Calculated properties

SrPaPd2P2 (P-3m1); r²SCAN (remark: the magnetic order is undecided); total magnetic moment per atom 0.00 μB per atom